First-principles data

formula; space group; functional; remark; top optical phonon [cm-1]; experiment
RbSO4F; P-1, No. 2; r2SCAN+rVV10; without LO-TO splitting; 1297; -
tetragonal PdO; P4_2/mmc, No. 131; PET-OMAD-S (machine-learned potential); without LO-TO splitting; 623; highest zone-centre phonon 651 cm⁻¹ (B1g, highest of Raman-active modes only, Raman scattering)
CaBrCl; P4/nmm; DFT (r2SCAN); without LO-TO splitting; 247; -
MoTaN2; P-6m2, No. 187; DFT-PBEsol; without LO-TO splitting; 587; -